Calculated properties

Ba(OH)Br in Pnma, (100) surface, ending in H over Ba; DFT-r2SCAN; energy of filled surface states above the top of the valence band: 0.13 eV; azimuthally averaged tensile surface stress: 0.0 N/m
C18H14CuN8 in P-1, no. 2, (010) surface, N-terminated, with C (out of CH), N, H, H, C, C, H (out of CH), C, C, CNH, H, C and C beneath; r2SCAN+rVV10; energy of filled surface states above the top of the valence band: 0.39 eV; azimuthally averaged tensile surface stress: 0.0 N/m
LaSc3(BO3)4 in C2/c, no. 15, (10-2) surface, terminated by a half layer of B4O12, with LaSc3 beneath; DFT-r2SCAN; energy of filled surface states above the top of the valence band: 0.77 eV; energy of the lowest unoccupied surface state below the CBM: 0.37 eV; azimuthally averaged tensile surface stress: 0.6 N/m
Ba3V2O7 in I4/mmm, no. 139, (112) surface, BaO-terminated, with 2 O beneath; r2SCAN+U; energy of filled surface states above the top of the valence band: 0.37 eV; azimuthally averaged tensile surface stress: -1.0 N/m
Y2O2(CN2) in P63/mmc, no. 194, (10-10) surface, terminated by a half layer of CN2, with YO beneath; DFT-r2SCAN; energy of filled surface states above the top of the valence band: 0.47 eV; energy of the lowest unoccupied surface state below the CBM: 0.11 eV; azimuthally averaged tensile surface stress: 1.4 N/m
NiGa2O4 in P4122, no. 91, (001) surface, terminated by a half layer of Ga, with NiGaO4 beneath; r2SCAN+U; energy of filled surface states above the top of the valence band: 0.58 eV; azimuthally averaged tensile surface stress: 0.0 N/m
olivine Tm2ZnS4, (001) surface, Zn-terminated, with a half layer of S, S and 4 Tm beneath; DFT-r2SCAN (remark: 4f levels left out); energy of filled surface states above the top of the valence band: 0.19 eV; azimuthally averaged tensile surface stress: -0.2 N/m
Bi2TeO6 in Cmce, (131) surface, ending in 2 O over 3 O; DFT-r2SCAN; energy of filled surface states above the top of the valence band: 0.20 eV; azimuthally averaged tensile surface stress: 0.6 N/m
Ga2GeO4 in Ama2, no. 40, (010) surface, terminated by a half layer of O, with Ge beneath; DFT-r2SCAN; energy of filled surface states above the top of the valence band: 0.73 eV; energy of the lowest unoccupied surface state below the CBM: 0.33 eV; azimuthally averaged tensile surface stress: -0.8 N/m
Co2Mn3O8 in Pmn21, no. 31, (110) surface, O-terminated, with Mn (out of MnO), O (out of MnO2), MnO (out of MnO2), O (out of MnO), O and MnO beneath; r2SCAN+U; energy of filled surface states above the top of the valence band: 0.15 eV; energy of the lowest unoccupied surface state below the CBM: 0.41 eV; azimuthally averaged tensile surface stress: 0.4 N/m
Ba2NiRhO6 in Fm-3m, no. 225, (110) surface, terminated by 2 O, with Ba2NiRhO2 beneath; r2SCAN+U; energy of filled surface states above the top of the valence band: 0.24 eV; azimuthally averaged tensile surface stress: 0.1 N/m
SrV2O(PO4)2 in Pnma, no. 62, (001) surface, O-terminated, with O and VO2P beneath; r2SCAN+U; energy of filled surface states above the top of the valence band: 0.11 eV; azimuthally averaged tensile surface stress: 0.6 N/m
Sr2NiMoO6 in I4/m, no. 87, (100) surface, O-terminated, with O beneath; r2SCAN+U; energy of filled surface states above the top of the valence band: 0.48 eV; azimuthally averaged tensile surface stress: 0.4 N/m
Sr2NdSbO6 in P21/c, no. 14, (010) surface, O-terminated, with O and SrO beneath; DFT-r2SCAN (remark: 4f levels left out); energy of filled surface states above the top of the valence band: 0.56 eV; energy of the lowest unoccupied surface state below the CBM: 0.98 eV; azimuthally averaged tensile surface stress: 0.6 N/m